Calculated properties

Formula & Symmetry & Theory & Result \\
\hline
Dy(IO$_{3}$)$_{3}$·2H$_{2}$O & P-1, #2 & r²SCAN+rVV10 & NN H–O separation 0.97 angstrom; NN I–O separation 1.80 angstrom; NN Dy–O separation 2.33 angstrom \\
Na2Ga3Sb3 & Pnma & r²SCAN+rVV10 & Ga–Ga nearest-neighbor distance 2.52 angstrom; NN Ga–Sb separation 2.62 angstrom; NN Na–Ga separation 3.03 angstrom; NN Na–Sb separation 3.21 angstrom \\
CsHS$_{3}$ & P2$_{1}$, #4 & r²SCAN+rVV10 & NN H–S separation 1.40 angstrom; S–S nearest-neighbor distance 2.05 angstrom; NN Cs–S separation 3.52 angstrom \\
IrLaSi & P2$_{1}$/c, #14 & r2SCAN meta-GGA & NN Ir–Si separation 2.33 angstrom; NN La–Ir separation 2.95 angstrom \\
In$_{2}$Ir$_{2}$Sr & P2$_{1}$/m, #11 & r2SCAN meta-GGA & Ir–Ir nearest-neighbor distance 2.53 angstrom; NN Ir–In separation 2.68 angstrom; NN Sr–Ir separation 3.07 angstrom \\
ScPtSi & Pnma & r2SCAN meta-GGA & NN Pt–Si separation 2.44 angstrom; NN Sc–Pt separation 2.86 angstrom \\
U$_{2}$CaBa$_{3}$O$_{9}$ & P-3m1, #164 & r²SCAN+U & NN U–O separation 2.09 angstrom; NN Ca–O separation 2.29 angstrom; NN Ba–O separation 2.99 angstrom \\
In$_{4}$Ag$_{11}$Mg$_{9}$ & Cmmm, #65 & r2SCAN meta-GGA & NN Mg–Ag separation 2.83 angstrom; Ag–Ag nearest-neighbor distance 2.88 angstrom; NN Mg–In separation 2.91 angstrom \\
AuRb$_{3}$Ge$_{4}$ & Pmmn, #59 & r2SCAN meta-GGA & Ge–Ge nearest-neighbor distance 2.54 angstrom; NN Au–Ge separation 2.61 angstrom; NN Rb–Au separation 3.43 angstrom \\
AlWTi$_{2}$ & P4/mmm, #123 & r2SCAN meta-GGA & NN Ti–W separation 2.71 angstrom; NN Ti–Al separation 2.80 angstrom \\
CoMoTi$_{2}$ & P4/mmm, #123 & r2SCAN meta-GGA & NN Ti–Co separation 2.66 angstrom; NN Ti–Mo separation 2.66 angstrom \\
SrEuSi & Pnma & r2SCAN meta-GGA & NN Eu–Si separation 3.11 angstrom; NN Sr–Si separation 3.28 angstrom \\
GaCu$_{2}$GdSr$_{2}$O$_{7}$ & Ima2, #46 & r²SCAN+U & NN Ga–O separation 1.83 angstrom; NN Cu–O separation 1.93 angstrom; NN Gd–O separation 2.40 angstrom; NN Sr–O separation 2.46 angstrom \\
Tl2MgMnBr6 & P21/c & r²SCAN+U+rVV10 & NN Mg–Br separation 2.66 angstrom; NN Mn–Br separation 2.68 angstrom; NN Tl–Br separation 3.30 angstrom \\
C$_{8}$H$_{20}$Cl$_{3}$NPd & Immm, #71 & r²SCAN+rVV10 & NN H–C separation 1.09 angstrom; NN N–C separation 1.51 angstrom; NN Pd–Cl separation 2.29 angstrom \\
MgMo2O4 & Fd-3m & r²SCAN+U & NN Mg–O separation 1.99 angstrom; NN Mo–O separation 2.15 angstrom \\
SrCl$_{2}$O$_{4}$ & Ccce, #68 & r²SCAN+rVV10 & NN Cl–O separation 1.57 angstrom; NN Sr–O separation 2.58 angstrom \\
IrSBr & Pmmn, #59 & r²SCAN+rVV10 & NN Ir–S separation 2.34 angstrom; NN Ir–Br separation 2.54 angstrom \\
Sc6SbS4 & Cmcm & r2SCAN meta-GGA & NN Sc–S separation 2.49 angstrom; NN Sc–Sb separation 2.89 angstrom \\
TaTiCAs & P6$_{3}$mc, #186 & r2SCAN meta-GGA & NN Ti–C separation 2.19 angstrom; NN Ta–C separation 2.22 angstrom; NN Ti–As separation 2.61 angstrom \\
La2Pd6Ge & C2/m & r2SCAN meta-GGA & NN Pd–Ge separation 2.49 angstrom; NN La–Pd separation 2.96 angstrom \\
Eu2RhPdGa4 & Amm2 & r2SCAN meta-GGA & NN Rh–Ga separation 2.56 angstrom; NN Pd–Ga separation 2.58 angstrom; NN Eu–Rh separation 2.90 angstrom; NN Eu–Pd separation 2.94 angstrom \\
Bi$_{2}$SnPo$_{4}$ & R-3m, #166 & r²SCAN+rVV10 & NN Bi–Po separation 3.15 angstrom; NN Sn–Po separation 3.22 angstrom \\
CdAuCa & Pnma, #62 & r2SCAN meta-GGA & NN Au–Cd separation 2.85 angstrom; NN Ca–Au separation 3.10 angstrom \\